WMo2Se2Te4 (P-6m2) by rVV10 -> unit-cell volume 228.6 Å³, number of formula units Z 1, volume per atom 25.40 Å³